{"formula": "Ni(001) on a Ga2O3(0001) (corundum structure) substrate", "measured": "Ni on Ga2O3 (β): Schottky barrier for electrons = 1.07 eV (film, 298 K, Ni/Au contact on Si-doped epitaxial layer)", "xc": "r²SCAN+rVV10 with HSE06 band edges", "electron injection barrier [eV]": 1.38}
{"formula": "monoclinic ordered Rb0.5K0.5Si3As3", "sg": "Cm, #8", "xc": "r²SCAN+rVV10", "enthalpy of formation [eV/atom]": -0.30}
{"formula": "Ir6Al2B", "sg": "Fm-3m", "xc": "r2SCAN meta-GGA", "remark": "metallic, and in good metals electrons carry most of the heat", "Pugh's ratio B/G": 2.13, "longitudinal elastic wave velocity (v_l) [km s⁻¹]": 5.35, "transverse sound velocity [km s⁻¹]": 2.87, "average acoustic velocity [km s⁻¹]": 3.21, "Debye characteristic temperature [K]": 401, "κ_min [W/(m·K)]": 1.1}
{"formula": "orthorhombic CuLaBaSe3", "sg": "Pnma, #62", "case": "Sr-for-La substitution (Sr_La), substitution level 1/8", "xc": "PBEsol+D3(BJ)", "computed largest energy gap near the Fermi level [eV]": 1.156, "computed energy gap between occupied and unoccupied states [eV]": 0.000}
{"formula": "monoclinic HfSe3", "sg": "P21/m, #11", "xc": "HSE06 + SOC", "S (undoped, τ ∝ 1/DOS, 600 K) [μV K⁻¹]": -119, "S (undoped, τ ∝ 1/DOS, 900 K) [μV K⁻¹]": -174}
{"formula": "CaCu3O4", "sg": "Pm-3n", "xc": "r²SCAN+U", "mass density [g/cm3]": 5.71, "energy above the convex hull of competing phases [meV per atom]": -10}
{"formula": "triclinic In2ZnSe2S2", "sg": "P1, #1", "case": "Zn vacancy defect (Vac_Zn), in the growth regime where the defect forms most readily", "xc": "r²SCAN+rVV10 with HSE06 band edges", "remark": "further charges may be stable", "formation energy with the Fermi level at midgap [eV]": 1.47}
{"formula": "tetragonal GaPt2MgLa", "sg": "I-4m2, #119", "xc": "r2SCAN meta-GGA", "CIE L*": 75, "colour parameter a*": 7, "CIELAB b*": 13, "C*": 15}
{"formula": "monoclinic Sc3Se4", "sg": "C2/m, #12", "xc": "r2SCAN meta-GGA", "median phonon energy weighted by contribution to the resistivity at 77 K [meV]": 16}
{"formula": "tetragonal PbNi10SiAs2", "sg": "I4/mmm, #139", "xc": "DFT (PBEsol)", "average volume per atom [Å³/atom]": 12.3}
{"formula": "monoclinic Sr3OS2", "sg": "C2/c, #15", "xc": "r2SCAN meta-GGA", "V_zz at the O nucleus [×10²¹ V/m²]": 0.79, "quadrupole asymmetry parameter for oxygen": 0.62, "absolute value of eQV_zz/h at the oxygen nucleus [MHz]": 0.490, "frequency of the uppermost O NQR line [MHz]": 0.138, "V_zz at the S nucleus [×10²¹ V/m²]": -1.41, "quadrupole asymmetry parameter for sulfur": 0.28}
{"formula": "hexagonal MgCaGe", "sg": "P-62m, #189", "case": "electrons in the conduction band", "xc": "HSE06 + SOC", "S (300 K, doping 1e+18 cm⁻³) [μV K⁻¹]": -230, "S (300 K, doping 1e+19 cm⁻³) [μV K⁻¹]": -103, "S (300 K, doping 1e+20 cm⁻³) [μV K⁻¹]": -62}